DFT results

| Compound | Space group | Functional | Remark | Total magnetization per formula unit [μ_B] |
|---|---|---|---|---|
| Pd8 Se1 | I4/mmm | r2SCAN | - | 0.00 |
| K1 La1 S2 | R-3m | PBE | - | 0.00 |
| Cs2 In9 Lu6 | Cmmm | PBE | - | 0.00 |
| B1 Lu2 Sn3 Th3 | P63/mcm | r2SCAN | - | 0.00 |
| Li13Sb3Te2 | C2/m | r2SCAN+rVV10 | - | 0.00 |
| KI | Pm-3m | vdW-DF3-opt2 | - | 0.00 |
| B1 H2 P1 | P3m1 | r2SCAN+rVV10 | - | 0.00 |
| Br5 Cs2 Mo1 | P4/mmm | HSE06 | not the ground state | 3.00 |